Computed values

| crystal | symmetry | system | theory | remark | result |
|---|---|---|---|---|---|
| CaNiGa2 | Cmcm | - | r2SCAN | - | r2SCAN square-wire resistivity ρ (w = 8 nm, T = 300 K, any SOC correction included) 22.6 μΩ-cm; electron mean free time in the Drude model at 300 K 10.9 fs; ρ_ph(77 K) from Ziman's formula (r2SCAN, with any SOC correction) 3.00 μΩ-cm; r2SCAN plasma frequency 5.03 eV; relative increase in electron-phonon resistivity with temperature at 300 K in r²SCAN (spin-orbit correction included, if any) 0.357 % per K; ratio of worst-direction to best-direction resistivity in r2SCAN, after any SOC correction 2.53 |
| GaSeI | Pca21 | - | r2SCAN+rVV10 | - | hole effective mass along the c axis 0.61 m₀; effective hole mass parallel to a 2.7 m₀; m*_h,b 5.5 m₀ |
| orthorhombic Y3Ag4Al4 | Immm | - | r2SCAN | - | formation energy per atom -0.4 eV atom⁻¹ |
| D019 Fe3Ge | - | (10-10) surface plane, FeGe termination above 2 Fe | r2SCAN | - | specific surface energy 1.5 J m-2 |
| orthorhombic TaFe7C | Cmmm | - | r2SCAN | - | magnetic moment per atom 1.9 μB/atom |
| CaAg(CO3)2 | C2/c | - | r2SCAN | - | Ag 4d electron count per atom (filled states) 9.5; Ag 4d-band center vs. VBM (occupied states) -2.58 eV; C 2p electron count per atom (filled states) 1.4; C 2p-band center vs. VBM (occupied states) -6.55 eV; O 2p electron count per atom (filled states) 4.8; O 2p-band center vs. VBM (occupied states) -3.76 eV |
| hexagonal NdCo4B | P6/mmm | - | r2SCAN | - | worst-axis resistivity scaling figure of merit ρ_0 × λ 20.1 ×10⁻¹⁶ Ω m²; spin polarisation of the current 38 % |
| tetragonal La2RhBi4 | P-4m2 | - | r2SCAN+rVV10 | - | lanthanum electric field gradient (V_zz) 3.18 ×10²¹ V/m²; (V_xx − V_yy)/V_zz at the La site 0.63; La quadrupolar coupling magnitude 15.8 MHz; highest-frequency La NQR line 3.25 MHz; rhodium electric field gradient (V_zz) 4.20 ×10²¹ V/m²; (V_xx − V_yy)/V_zz at the Rh site 0.00 |
| wurtzstannite Cu2HgGeS4 | - | - | r2SCAN | - | formation energy per atom -0.4 eV atom⁻¹ |
| Hf6GeBi2 | P-62m | - | r2SCAN | - | modulus of elasticity in shear 53.2 GPa; Young's modulus of elasticity 139 GPa; Poisson ratio 0.31; density 13.2 g cm⁻³; bulk modulus 120 GPa; universal anisotropy index A^U 0.11 |
| amorphous C55Si45 at 2.660 g/cm³ | - | - | r2SCAN+rVV10 | a learned potential made the glass; the glass is under strong stress; this method failed its lab check; its conductivities tend to be low | vibrational thermal conductivity at 600 K in the Allen–Feldman model 1.63 W/m·K |
| trigonal Rh2In3 | P-3m1 | - | HSE06 | - | V/N 19 Å³/atom |
| orthorhombic TiV3Ru4 | Pmmm | - | r2SCAN | - | logarithmic derivative of the magnetic moment with respect to volume 4.11; bulk modulus 243 GPa |
| hexagonal Y2Au3Al6 | P-62m | - | r2SCAN | metallic, and in good metals electrons carry most of the heat | Pugh's ratio B/G 2.61; longitudinal speed of sound 4.61 km/s; shear wave velocity 2.32 km/s; mean acoustic wave velocity 2.60 km/s; Debye temperature 287 K; minimal lattice thermal conductivity (k_min) 0.71 W/m·K |
| NiIr3 | I4/mmm | (213) surface | r2SCAN | - | work function Φ 5.1 eV |
| monoclinic Sm3Co2Ge4 | C2/m | - | r2SCAN | - | cobalt electric field gradient (V_zz) 4.76 ×10²¹ V/m²; (V_xx − V_yy)/V_zz at the Co site 0.80; Co quadrupolar coupling magnitude 48.3 MHz; highest-frequency Co NQR line 9.66 MHz |
| monoclinic C14H16N2O2 | P2_1 | - | r2SCAN+rVV10 | - | E_above_hull 166 meV atom⁻¹; cohesive energy 4.89 eV atom⁻¹; density 1.35 g cm⁻³ |
| Co2RhAl8 | Immm | - | r2SCAN | - | average QTAIM atomic volume of Co 27.0 Å³; average QTAIM atomic volume of Rh 29.6 Å³; average QTAIM atomic volume of Al 8.5 Å³ |
| tetragonal TaFeIr2 | P4/mmm | - | r2SCAN | - | tantalum electric field gradient (V_zz) -5.62 ×10²¹ V/m²; (V_xx − V_yy)/V_zz at the Ta site 0.00; Ta quadrupolar coupling magnitude 431 MHz; highest-frequency Ta NQR line 92.4 MHz; iron electric field gradient (V_zz) 8.63 ×10²¹ V/m²; (V_xx − V_yy)/V_zz at the Fe site 0.00 |
| monoclinic CuPdF4 | P2_1/c | - | r2SCAN | - | modulus of elasticity in shear 15.4 GPa; Young's modulus of elasticity 41.3 GPa; Poisson ratio 0.34; density 5.21 g cm⁻³; bulk modulus 40.2 GPa; universal anisotropy index A^U 6.2 |
| monoclinic SrPt2InSb | P2_1/m | - | r2SCAN | - | absorption cross section per particle volume (C_abs/V) for a small sphere immersed in water, 400 to 700 nm 28 μm²/μm³; absorption cross section per particle volume (C_abs/V) for a small sphere immersed in water, 700 to 1350 nm 6.2 μm²/μm³ |
| rhombohedral Mn3WO6 | R-3 | - | r2SCAN+U and HSE06 | - | static ε_r 30 |
| monoclinic Te2S3 | C2 | - | r2SCAN+rVV10 | - | V/N 28 Å³/atom |
| triclinic Pd2Au2MoTe5 | P-1 | - | r2SCAN+rVV10 | - | calculated E_gap 0.0 eV |
| triclinic LaMg2GaO5 | P-1 | - | r2SCAN+rVV10 | - | magnetic moment per atom 0.0 μB/atom |
| hexagonal calcium monophosphide | P-62m | C at the P position, 2e site at (0, 0, 0.3), most favorable growth conditions for the defect | r2SCAN with HSE06 band edges | - | ΔH_f (E_F = E_VBM + E_g/2) 2.90 eV |
| monoclinic Ba2BSe4 | P2_1/m | - | r2SCAN+rVV10 | - | boron electric field gradient (V_zz) 0.67 ×10²¹ V/m²; (V_xx − V_yy)/V_zz at the B site 0.69; B quadrupolar coupling magnitude 0.654 MHz; highest-frequency B NQR line 0.352 MHz |
| trigonal KSr2IrH8 | P-3m1 | - | r2SCAN | - | potassium electric field gradient (V_zz) -0.38 ×10²¹ V/m²; (V_xx − V_yy)/V_zz at the K site 0.00; K quadrupolar coupling magnitude 0.557 MHz; highest-frequency K NQR line 0.278 MHz; strontium electric field gradient (V_zz) -1.15 ×10²¹ V/m²; (V_xx − V_yy)/V_zz at the Sr site 0.00 |
| orthorhombic K2InSb | Pbcm | - | r2SCAN+rVV10 | - | solar absorptance α_s (opaque) 63 %; visible light transmittance of a 10 nm film 38 %; spectral width of the hyperbolic regime 0.00 eV; ⟨ε_2^inter⟩ (800–2500 nm) 7.7 |
| tetragonal Mg5ZnO6 | P4/mmm | Au at the Zn position, sublattice concentration 1/4 | optPBE-vdW | doubtful | total magnetic moment per cell 0.375 μB; maximum atom-resolved spin moment 0.165 μB |
| hexagonal barium aluminate | P6_3 | - | r2SCAN | - | Kurtz–Perry effective second-harmonic generation coefficient d_KP 0.01 pm/V; largest second-harmonic generation d coefficient for all-parallel polarisations 0.02 pm/V; Miller δ 0.001 pm/V |
| Suzuki-type Na6CdCl8 | - | Cd-site vacancy | r2SCAN with HSE06 band edges | - | zero-phonon line energy E_ZPL for capture of an electron by the defect with charge -1 2.74 eV; structural relaxation energy after a defect of charge -1 captures an electron 1.81 eV; mean phonon energy E_ph for capture of an electron by the -1 charge state 25 meV; lower bound on the Huang–Rhys factor S for electron capture in charge state -1 71.5; classical barrier height E_b for radiationless electron capture at defect charge -1 0.12 eV; E_em (radiative e⁻ capture, initial charge -1) 0.94 eV |